DFT results

[DFT (r2SCAN)] B8Ta3V (space group P6/mmm): modulus of rigidity = 216 GPa, elastic modulus = 520 GPa, Poisson's coefficient ν = 0.20, ρ = 10.7 g/cm³, incompressibility K = 286 GPa, universal anisotropy = 0.31
[DFT (r2SCAN)] CsHO8P2Zn2 (space group Cmce) (remark: has imaginary modes; without LO-TO splitting): highest optical phonon frequency at Γ = 1481 cm⁻¹
[DFT (r2SCAN)] CuO14S2Te2Tm2 (space group P-1): absolute local spin moment on Cu with SOC included and 4f moments omitted = 0.68 Bohr magnetons
[DFT (r2SCAN)] FeHfMnSi2Zr (space group Pmc21): average vacancy-set energy = 2.65 eV
[r2SCAN+rVV10 with HSE06 band edges] palladium(II) selenite (PdSeO3) (space group P21/m), carbon on the oxygen site (CO), site 2e at 0.29 0.25 0.94 (remark: further charges may be stable): number of unpaired electrons in the 0 charge state = 0.00, number of unpaired electrons in the -1 charge state = 1
[mBEEF] CdMgS4Zn2 (space group P-42m), -2% biaxial strain in the (001) plane: theoretical band gap = 2.9 eV
[DFT (r2SCAN)] Li4YOsO6 (space group C2), 189Os Mössbauer spectrum: Os isomer shift relative to a ¹⁸⁹Ir source = -0.08 mm/s
[AM05] Rb3As (space group Fm-3m): mean atomic volume = 38 Å^3/atom
[r2SCAN+rVV10] Cs4PuS8U3 (space group R-3m): Pu local moment = 4.92 Bohr magnetons
[r2SCAN+U] NiO9P2W (space group Pnma): bulk modulus K = 41 GPa
[r2SCAN+rVV10 with HSE06 band edges] orthorhombic CaNb2O4(010)/tetragonal MnF2(101): barrier height for holes going from CaNb2O4 to MnF2 = 4.52 eV, barrier height for electrons going from MnF2 to CaNb2O4 = 1.80 eV
[r2SCAN+rVV10] SiC(111)B [F-43m]/cubic GaN(111)A, coincidence cell 3 (remark: not checked against measurements): barrier height for holes going from SiC to GaN = -0.02 eV, barrier height for electrons going from GaN to SiC = -0.49 eV; vs measured: the interface of SiC with GaN: valence band offset 1.02 eV (in size, on 6H-SiC, type-II), conduction band offset 0.62 eV (in size, on 6H-SiC, type-II)
[hybrid DFT (HSE06)] gallium mononitride (GaN), scandium on the gallium site neighboring aluminum on the gallium site (ScGa–AlGa): association energy for Al_Ga^{×} + Sc_Ga^{×} ⇌ (Al_Ga–Sc_Ga)^{×} (positive = bound) = 0.03 eV
[r2SCAN+U] AgCu3Ni4O12 (space group Im-3): theoretical band gap of the insulating spin channel = 1.14 eV
[hybrid DFT (HSE06)] Ba4OSb2 (space group I4mm): electronic dielectric constant = 7.63, RI = 2.76, linear birefringence = 0.069, normal-incidence reflectance below the band gap = 0.219, α_el = 41.4 Å³ per formula unit
[r2SCAN shifted to the HSE06 gap] K3S8Sc3Zr (space group R-3m): theoretical offset of the absorption onset above the band gap = 0.25 eV, direct absorption edge (α = 10 μm⁻¹) = 3.34 eV, direct absorption coefficient at 589 nm = 0.00 per μm, theoretical maximum power conversion efficiency of a 0.5 μm thick solar cell from direct absorption = 8.2 %